Task: estimate the LDA result for Ti2Ru3BiSb (R3m, #160) (1/1 superlattice).
Answer: calculated band gap 0.2 eV

Task: estimate the r²SCAN result for KCuMnS2 (Cmme, #67).
Answer: mean electron mass 1.40 electron masses

Q: What does HISS give for a phosphorus-for-nitrogen substitution (PN) (site 5 of 8) in ZnN6 (P1, #1) (1 out of 24)?
A: The calculated widest gap near the Fermi level is 3.797 eV and the calculated gap between filled and empty levels is 3.797 eV.

Q: What does r2SCAN+rVV10 give for IrAsS4 (C2/m, #12) (T = 600 K)?
A: The median free path (heat carriers) is 34 nm, the median speed (heat carriers) is 3.3 km/s and the median lifetime (heat carriers) is 9.2 ps.

Q: What does r2SCAN+rVV10 give for I4/mcm Mo5Si3(110) on I23 Bi12GeO20(100) (remark: this method failed a lab check: work of separation)?
A: The work of separation is 1.95 J/m².

Task: estimate the r²SCAN result for BaPt2Al (R-3m, #166).
Answer: volume 24 Å³ per atom

Task: estimate the r2SCAN+rVV10 result for Rb3Ce2HfSe6 (C2/m, #12).
Answer: mean Bader basin volume (Rb) 28.2 Å³, mean Bader basin volume (Ce) 21.9 Å³, mean Bader basin volume (Hf) 14.5 Å³ and mean Bader basin volume (Se) 37.2 Å³

Q: What does r²SCAN give for thallous arsenate (P63, #173)?
A: The energy of formation is -1.2 eV per atom.

Q: What does r²SCAN give for Y2Ti3Si4 (P21/c, #14)?
A: The elastic constant (C46) is -0.5 GPa.

Q: What does r²SCAN give for Mo5Ge3C (P63/mcm, #193)?
A: The shear modulus is 98.1 GPa, the Young's modulus is 257 GPa, the Poisson ratio is 0.31, the density is 9.34 g/cm³, the hydrostatic bulk modulus is 226 GPa and the universal anisotropy index is 0.02.

Q: What does PBEsol+DMFT give for the (010) surface of Ca2MnO4 (Pbam) (13.9 Å film)?
A: The largest lasting moment of a d shell in the paramagnet is 3.013 μB and the largest instantaneous moment of a d shell is 3.206 μB.

Task: estimate the r2SCAN+U result for CaLa2CoO6 (P-1, #2).
Answer: elastic constant (C44) 69.0 GPa, elastic constant (C55) 78.2 GPa, elastic constant (C66) 62.0 GPa, elastic constant (C14) -2.6 GPa, elastic constant (C15) 0.8 GPa and elastic constant (C16) 22.5 GPa

Task: estimate the r²SCAN result for CaY2Zn3 (P4/mmm, #123).
Answer: nearest neighbours (Y–Zn) 3.05 Å and nearest neighbours (Ca–Zn) 3.20 Å

Task: estimate the SOGGA11 result for Rh4CuAl5 (P4/mmm, #123).
Answer: volume 14 Å³ per atom

Q: What does r2SCAN+rVV10 with HSE06 band edges give for a Ta2C (0001) [P-3m1] contact to HfS2 (0001) [P-3m1] (remark: this method failed a lab check: a barrier's change between two metals on one substrate)?
A: The electron barrier is 0.25 eV and the hole barrier is 1.59 eV.

Q: What does r²SCAN give for ErTiSi (P4/nmm, #129)?
A: The volume is 20 Å³ per atom.

Q: What does r2SCAN+rVV10 give for HgCd2Te3 (Cmc21)?
A: The highest phonon frequency is 161 cm-1, the highest longitudinal phonon frequency at gamma is 161 cm-1, the mean phonon frequency is 95 cm-1, the Debye temperature of the mean phonon frequency is 182 K, the widest phonon gap is 14 cm-1 and the zero point energy is 17.7 meV/atom.

Task: estimate the r²SCAN result for Cs2TlGdF6 (Fm-3m, #225).
Answer: site moments (Gd) 6.83 μB

Q: What does r²SCAN give for Mn3Ga2Al2 (C2/m)?
A: The elastic constant (C46) is 12.2 GPa.

Task: estimate the r2SCAN+U result for Mg2FeSbO6 (R3) (at 600 K).
Answer: lattice thermal conductivity 5.6 W/(m K), isotopically pure lattice thermal conductivity 5.6 W/(m K), lattice thermal conductivity in 100 nm grains 4.1 W/(m K), lattice thermal diffusivity 1.6 mm²/s, isochoric heat capacity 3.60 MJ/(m³ K) and heat capacity weighted anharmonic linewidth percent of frequency 2.8

Task: estimate the PBEsol result for a copper-for-platinum substitution (CuPt) (3-fold site) in Pt2Pd4GeSi2 (P1, #1) (1 out of 6).
Answer: lattice constant a 3.467 Å, lattice constant b 6.525 Å, lattice constant c 6.549 Å, mean distance from the doped site to its 3 nearest neighbours 2.640 Å and change in volume per atom -0.647 %

Task: estimate the r²SCAN result for the 99Ru Mössbauer spectrum of Zr5Ru3 (P4/mmm).
Answer: mean isomer shift against Ru metal -0.06 mm/s

Task: estimate the r2SCAN+rVV10 result for Sr3ZnAl (Cmcm).
Answer: shear modulus 15.4 GPa, Young's modulus 37.7 GPa, Poisson ratio 0.22, density 3.41 g/cm³, hydrostatic bulk modulus 22.5 GPa and universal anisotropy index 0.21

Q: What does r2SCAN + spin-orbit coupling give for holes in yavapaiite-type BaGe(PO4)2?
A: The Seebeck coefficient at 600 K (doping 1e+18 per cm³) is 761 μV/K, the Seebeck coefficient at 600 K (doping 1e+19 per cm³) is 563 μV/K, the Seebeck coefficient at 600 K (doping 1e+20 per cm³) is 365 μV/K and the Seebeck coefficient at 600 K (doping 1e+21 per cm³) is 169 μV/K.